First-principles data

crystal, symmetry, system, functional, remark, result, expt.
Li-Mg-Ag compound LiMgAg2, "Fm-3m, No. 225", -, r²SCAN, -, density 6.06 g/cm³; energy above competing phases 7 meV/atom; cohesive energy 2.44 eV/atom; states at Fermi level 0.30 per eV per atom, -
Li-Cd-Sn-Pd compound Li8Cd4SnPd3, "Pm-3m, No. 221", -, LDA, -, density of states within about 0.4 eV of the Fermi level 0.259 states/eV per atom, -
Ti-Cu-In compound Ti5CuIn3, "P6_3/mcm, No. 193", -, GGA-PBE, -, theoretical band gap 0.00 eV, -
MgCdTe2 (magnesium cadmium telluride), "R3m, No. 160", -, PET-OMAD-S (machine-learned potential), -, volume 33.8 Å³/atom, -
Ca3Ti2O7 (calcium titanium oxide), "I4/mmm, No. 139", -, r²SCAN, -, volume 12.0 Å³/atom, -
STeZn2, "P-4m2, No. 115", -, LDA, -, mean electron effective mass 0.12 m_e, -
Ca4MnO5 (calcium manganese oxide), "C2/m, No. 12", -, r2SCAN+U, -, largest atomic moment 4.35 μB; magnetisation 0.00 T; lead of parallel spins over the best other order -2 meV per magnetic atom, -
CaScO2 (calcium scandium oxide), "R-3m, No. 166", "wavelength: 633, thickness: 10", r²SCAN, -, least plasma energy over polarisations 4.55 eV; width of the clear window above the lowest plasmon 3.07 eV; reflectance at 633 nm 81 %; plasmonic quality −ε1/ε2 at 633 nm 3.13; lightness L* 89; redness a* -7, -
CaCd2P2, P-3m1, on the lattice of CaZn2P2, LDA, -, mean electron effective mass 0.37 m_e, -
Ti6Co16Si7, R-3m, -, r²SCAN, -, density 7.09 g/cm³; energy above competing phases 15 meV/atom; cohesive energy 5.29 eV/atom; states at Fermi level 0.28 per eV per atom, -
Sc7InN8 (scandium indium nitride), "P2/m, No. 10", uniaxially strained by -1.2% along [001], GGA-PBE, -, lattice constant a 5.577 Å; lattice constant b 3.222 Å; lattice constant c 10.51 Å; density 4.830 g/cm³; mean distance to the nearest neighbour 2.244 Å; shortest distance from N to its first shell of neighbours 2.214 Å, -
HfRuNiSi2, I-4m2, -, GGA-PBEsol, without LO-TO splitting, highest zone-center phonon frequency 546 cm-1, -
B2CLuRh2, "I4/mmm, No. 139", -, r²SCAN, -, density 9.55 g/cm³; energy above competing phases 47 meV/atom; cohesive energy 6.48 eV/atom; states at Fermi level 0.32 per eV per atom, -
GeSe2Sn, "Pmc2_1, No. 26", "free-standing 2D crystal, 2 monolayers", LDA, doubtful, surface ionization energy 4.31 eV, -
full-Heusler Ni2ScSn, -, -, GGA-PBEsol, -, density of states within about 0.2 eV of the Fermi level 0.636 states/eV per atom; mean Fermi velocity 3.767 10⁵ m/s, -
MgN4Si2Zn, "P3m1, No. 156", 1/1 superlattice, r²SCAN, -, theoretical band gap 1.05 eV, -
As-doped MoSe2 (10^17.5 cm⁻³) grown at 1025 °C with an anion share of 0.35, -, -, our DFT code (r2SCAN), "in holes, at the solubility limit", log10 of the doping limit per cm³ 19.77, -
Ti-Cu-Co-Al compound TiCuCoAl, "P4mm, No. 99", -, PET-OMat-S (machine-learned potential), -, volume 13.1 Å³/atom, -
Ag, -, strained +4.5% in shear between [001] and [110], r²SCAN, -, phonon-limited resistivity at 300 K 1.8 μΩ cm, "unstrained Ag (cubic, Fm-3m): resistivity = 1.59 μΩ cm (293 K)"
Ge2N2O, "Cc, No. 9", -, HSE03, -, theoretical band gap 3.80 eV, -
Mg3InSb3 (magnesium indium antimonide), "P2/m, No. 10", -, r²SCAN, -, density 4.19 g/cm³; cohesive energy 2.55 eV/atom, -
TaZrS4 (tantalum zirconium sulfide), "P2/m, No. 10", "free-standing 2D crystal, 2 monolayers", PBE+D3(BJ), -, cleavage energy 0.54 J/m2, -
Na20Sr6P3 (sodium strontium phosphide), "P-3, No. 147", "wavelength: 633, thickness: 10", GGA-PBEsol, -, least plasma energy over polarisations 1.10 eV; ratio of the second-greatest to the greatest of the three principal plasma energies 1; reflectance at 633 nm 69 %; plasmonic quality −ε1/ε2 at 633 nm 2.13; lightness L* 80; redness a* 5, -
Al2AsSb, "P-4m2, No. 115", pressurized to 3 GPa, GGA-PBEsol, -, lowest optical phonon at the zone centre (negative if imaginary) 64.42 cm⁻¹; mean lattice thermal conductivity at 300 K 32.69 W/(m K); lattice thermal conductivity across the c axis at 300 K 34.35 W/(m K); lattice thermal conductivity along the c axis at 300 K 29.37 W/(m K); mean lattice thermal conductivity at 300 K with a single isotope of each element 33.20 W/(m K), -
Mg-Pt compound Mg2Pt, "I4/mmm, No. 139", -, r²SCAN, -, theoretical band gap 0.00 eV, -
"WS2, doped with 10^17.6 cm⁻³ Nb, grown at 1100 °C with anion share 0.8", -, -, VASP (PBEsol with hybrid band edges), "in holes, at the solubility limit", log10 of the doping limit per cm³ 20.50, -
Fe-Co-Pt compound Fe2Co3Pt3, "P-4m2, No. 115", +1.6% isotropic strain within the (001) plane, EAM (force field), -, volume 12.4 Å³/atom, -
B2PSb, "R3m, No. 160", -, HSE06@PBE, -, theoretical band gap 0.94 eV, -
Cl2Nb2SSe, "P3m1, No. 156", -, r2SCAN+D4, -, volume 20.5 Å³/atom, -
Pb2Ta3S6 (lead tantalum sulfide), "R3m, No. 160", -, LDA, -, formation energy -1.03 eV/atom, -
InAlP2, P3m1, -, GGA-PBEsol, -, lowest optical phonon at the zone centre (negative if imaginary) 71.92 cm⁻¹; mean lattice thermal conductivity at 300 K 36.47 W/(m K); lattice thermal conductivity across the c axis at 300 K 41.54 W/(m K); lattice thermal conductivity along the c axis at 300 K 26.34 W/(m K); mean lattice thermal conductivity at 300 K with a single isotope of each element 36.59 W/(m K), -
HfPtSi (hafnium platinum silicide), "F-43m, No. 216", -, PET-OMat-S (machine-learned potential), without LO-TO splitting, highest zone-center phonon frequency 258 cm-1, -